Calculations on the Bi₁₀O₂₄Se₃(100) surface [C2, No. 5] (BiO-terminated, with O beneath, from the bulk band edges) with r2SCAN yield a surface electron affinity of 3.3 eV. Experimentally, CuSO4·3H2O (Cc) has a density of 2.663 g/cm³ (bonattite, measured specific gravity). With r2SCAN+U+rVV10, we obtain for CuSO4·3H2O [Cc] an energy above hull of 0.0 meV/atom and a density of 2.75 g/cm³. With r2SCAN, we obtain for an electron trapped by its own lattice distortion in SnTiCa₂Si₂O₁₀ [P1̄, No. 2] a trapping energy of 0.92 eV, a level below conduction band of 1.94 eV and a distortion energy of 1.02 eV. Calculations on rock-salt TiN [Fm3̄m, No. 225] with r2SCAN yield a vibrational free energy (50 K) of 73 meV/atom, a vibrational free energy (100 K) of 73 meV/atom, a vibrational free energy (200 K) of 67 meV/atom, a vibrational free energy (298 K) of 55 meV/atom, a vibrational free energy (600 K) of -17 meV/atom and a vibrational free energy (1000 K) of -168 meV/atom. With r2SCAN, we obtain for Ga₂Hf [Imma, No. 74] a states at the Fermi level per eV per atom of its element (Hf 5d) of 0.34, a states at the Fermi level per eV per atom of its element (Ga 4s) of 0.012 and a states at the Fermi level per eV per atom of its element (Ga 4p) of 0.076. With r2SCAN, we obtain for CuPt₂Mg₈ [C2/m, No. 12] an electrons per atom (filled shells, Pt 5d) of 9.5, a band centre from the Fermi level (filled shells, Pt 5d) of -3.41 eV, an electrons per atom (filled shells, Cu 3d) of 9.9 and a band centre from the Fermi level (filled shells, Cu 3d) of -3.14 eV. With r2SCAN, we obtain for InPd₂Eu₂ [C2/c, No. 15] a plasma frequency of 2.30 eV, a rms Fermi velocity of 2.79 ×10⁵ m/s, a resistivity times mean free path of 30.2 ×10⁻¹⁶ Ω m², a lowest plasma frequency of 1.96 eV, a highest plasma frequency of 2.78 eV and a resistivity times mean free path along best axis of 22.4 ×10⁻¹⁶ Ω m². Calculations on Mg17RhAl11 [Cm] with r2SCAN yield a calculated band gap of 0.0 eV. Calculations on C₁₀H₆I₂ [Cc, No. 9] with r2SCAN+rVV10 yield an electron mass (at 2° from a) of 0.90 m_e, an electron mass (at 2° from the normal to the ab plane) of 5.3 m_e and an electron mass (along b) of 49 m_e. With r2SCAN+U, we obtain for PuBaBr₆ [R3̄, No. 148] a nearest neighbours (Pu–Br) of 2.77 Å and a nearest neighbours (Ba–Br) of 3.25 Å. Calculations on Zr6RuPd [I4/mmm] with r2SCAN yield an absorption of a small sphere in water (400 to 700 nm) of 14 μm²/μm³ and an absorption of a small sphere in water (700 to 1350 nm) of 4.2 μm²/μm³. With r2SCAN, we obtain for SrNiSi [P21/c] a volume of 21 Å³/atom. With r2SCAN+U, we obtain for Fe₇Zn₂O₁₂ [I4₁/amd, No. 141] a field gradient Vzz (Zn) of -0.36 ×10²¹ V/m², a field gradient's asymmetry (Zn) of 0.56, a quadrupole coupling size (Zn) of 1.07 MHz and a highest NQR line (Zn) of 0.304 MHz. With r2SCAN, we obtain for amorphous FeZrBP (atomic ratio Fe:Zr:B:P = 65:5:17:13) (remark: a learned potential made the glass) a density of 6.929 g/cm³ and a formation energy of -0.154 eV/atom. Calculations on Ir₂RuTe₆ [C2/m, No. 12] with r2SCAN yield a mean Bader basin volume (Ru) of 17.9 Å³, a mean Bader basin volume (Ir) of 20.6 Å³ and a mean Bader basin volume (Te) of 26.2 Å³. Calculations on IrRhTi₂ [Fm3̄m, No. 225] with r2SCAN yield a states at the Fermi level of 0.90 per eV per atom. With r2SCAN+rVV10, we obtain for a P6/mmm AlB₂(0001)/P4₂/mnm GeO₂(101) stack, fit 3 a shortest distance across of 1.81 Å. Calculations on amorphous Sb14Ge13Te73 with r2SCAN+rVV10 (remark: a learned potential made the glass; this method failed its lab check; its conductivities tend to be low) yield a Allen-Feldman thermal conductivity (600 K) of 0.153 W/(m K). Calculations on GaAlAs2 [P3m1] (+1.5% biaxial strain in the (0001) plane, other dimensions held) with optPBE-vdW yield an energy relative to the unstrained cell of 4.940 meV/atom and a mean in-plane stress, positive in tension of 2.218 GPa. With r2SCAN+U, we obtain for Mn₂Li₂OF₆ [P1̄, No. 2] a site moments (O) of -0.11 μB. Calculations on SbTeI [C2/m] with r2SCAN+rVV10 shifted to the HSE06 gap yield a calculated onset above band gap of 0.47 eV, an onset of direct absorption at 10 per μm of 2.06 eV, a direct absorption at 589 nm of 12 per μm and an efficiency of an ideal solar cell 0.5 μm thick by direct absorption of 19.0 %. Calculations on P2/c LuTaO4(010) on I41/a BaWO4(101) with r2SCAN+rVV10 with HSE06 band edges yield a valence offset (film less substrate) of -0.17 eV and a conduction offset (film less substrate) of -0.68 eV. With r2SCAN+rVV10, we obtain for GaPbCl₃ [C2/m, No. 12] a hole mass (at 25° from the normal to the ab plane) of 1.6 m_e, a hole mass (at 5° from [10−1]) of 4.4 m_e and a hole mass (along b) of 6.2 m_e. With r2SCAN, we obtain for GaIr₂Ta₂Sb [I4̄2d, No. 122] an electrons per atom (filled shells, Ta 5d) of 3.8, a band centre from the valence band top (filled shells, Ta 5d) of -2.34 eV, an electrons per atom (filled shells, Ir 5d) of 7.9, a band centre from the valence band top (filled shells, Ir 5d) of -3.26 eV, an electrons per atom (filled shells, Ga 4s) of 1.2 and a band centre from the valence band top (filled shells, Ga 4s) of -6.56 eV.